With r²SCAN+U, we obtain for VWO4 [No. 109] a unit cell volume of 262.1 Å³, a number of formula units Z of 4 and a volume per atom of 10.92 Å³. With PET-OMat-S (machine-learned potential), we obtain for Zr5AlC2 [No. 187] a unit cell volume of 144.6 Å³ and a number of atoms in the cell of 8. Calculations on C14H20AuNS [P-1] with r²SCAN+rVV10 yield a unit cell volume of 677.8 Å³ and a number of atoms in the cell of 74. With MACE-MPA-0 (machine-learned potential), we obtain for Mg6PtIn2 [P-62m] a unit cell volume (9 atoms) of 196.1 Å³. With PBE+D3(BJ), we obtain for W4S5Se3 [No. 156] a unit cell volume (12 atoms) of 219.5 Å³. With LDA, we obtain for manganese sulfide (MnS) [No. 36] a unit cell volume of 144.8 Å³ and a number of atoms in the cell of 8. With r²SCANh, we obtain for Bi2MgTe4 [No. 12] a unit cell volume of 1444 Å³, a number of formula units Z of 6 and a volume per atom of 34.37 Å³. With LDA, we obtain for Al2O2Se [No. 139] a unit cell volume of 120.2 Å³ and a number of formula units Z of 2.